Simulation summary

## Y6CdIn5 (Cmmm)
PBEsol results
unit cell volume: 608.0 Å³
number of formula units Z: 2

## Ba2Sr3BiCuTi5O18 (P3, No. 143)
r²SCAN results
cell volume: 366.9 Å³
number of atoms in the cell: 30

## CsZnBr3 (C2/c, No. 15)
r2SCAN+rVV10 results
unit cell volume: 2019 Å³
number of atoms in the cell: 60

## La2Ge2Se (R-3m)
r²SCAN results
unit-cell volume (hexagonal axes): 391.3 Å³
number of formula units Z: 3
volume per atom: 26.09 Å³

## bowieite (rhodium(III) sulfide)
vdW-DF2 results
unit cell volume: 352.8 Å³
number of atoms in the cell: 20

## Zn3CdO8 (R-3)
r2SCAN+rVV10 results
unit cell volume (hexagonal axes): 366.1 Å³
number of atoms in the cell: 36

## C5H6BiCl4N (Cc, No. 9)
r2SCAN+rVV10 results
unit-cell volume: 1027 Å³
number of atoms in the cell: 68

## CsCl-type SrCd
SevenNet-l3i5 (machine-learned potential) results
cell volume V: 67.88 Å³
number of atoms in the cell: 2

## Ag5BiSe4 (Cmc21)
r2SCAN+D4 results
volume of the conventional unit cell (Z = 4): 926.0 Å³

## GeC7 (Amm2)
GFN1-xTB (tight binding) results
unit cell volume: 115.3 Å³
number of atoms in the cell: 16

## Ca7Mn16BeAs16 (Cm)
r²SCAN results
unit-cell volume (Z = 2): 1708 Å³

## BaIrIn2 (Cmcm, No. 63)
SevenNet-0 (machine-learned potential) results
volume of the unit cell (16 atoms): 430.9 Å³
volume per atom: 26.93 Å³

## YInSe2 (R-3m, No. 166)
PBEsol results
volume of the unit cell (hexagonal axes): 325.3 Å³
number of atoms in the cell: 12

## Cu2Ni3O8 (C2/m, No. 12)
r2SCAN+U results
unit cell volume: 269.6 Å³
number of formula units Z: 2

## Rb2BaSiO4 (P213, No. 198)
r²SCAN results
unit cell volume (32 atoms): 575.4 Å³
volume per atom: 17.98 Å³

## Sr2PbO4-type cadmium stannate
optB88-vdW results
unit cell volume (14 atoms): 186.4 Å³